At the HSE06 hybrid DFT level, TiTaPdAl3 (#38) shows a calculated bandgap of 0.0 eV.
According to rSCAN, TlRbSn2O3 (#166) (at the lattice parameters of CsRbSn2O3) has a calculated bandgap of 0.9 eV.
According to DFT (PBEsol), La6InPb3 (#25) has a calculated bandgap of 0.0 eV.
At the DFT (PBEsol) level, VNbSiGe (#25) shows a calculated bandgap of 0.0 eV.
According to HSE12, MgZr2N (#12) has a calculated bandgap of 0.0 eV.
At the HSE06 hybrid DFT level, HfP2O7 (#2) shows a calculated bandgap of 7.3 eV.
At the r2SCAN meta-GGA level, La2Cu2Zn3 (#12) shows a calculated bandgap of 0.0 eV.
At the HSE06 hybrid DFT level, BaSrCaMg (#99) (1/1 superlattice) shows a calculated bandgap of 0.0 eV.
According to evGW0@r2SCAN, Cs2Rb2KCuSb2 (#166) has a calculated bandgap of 1.7 eV.
According to HSE06 hybrid DFT, AlCrCl6 (C2) has a calculated bandgap of 4.0 eV.
According to HSE06 hybrid DFT, Mn4H7 (#215) has a calculated bandgap of 0.0 eV.
At the HSE06 hybrid DFT level, Sr2Au6Sn (#225) shows a calculated bandgap of 0.0 eV.
According to HSE06 hybrid DFT, Be2SnGePAs3 (#1) (1.5 GPa) has a calculated bandgap of 1.3 eV.
According to HSE06 hybrid DFT, ordered Hg0.5Zn0.5S (#122) has a calculated bandgap of 1.6 eV.
According to r2SCAN+rVV10, In2SnBr2Cl2 (#12) has a calculated bandgap of 1.7 eV.
At the HSE06 hybrid DFT level, SrAlI (#160) shows a calculated bandgap of 0.0 eV.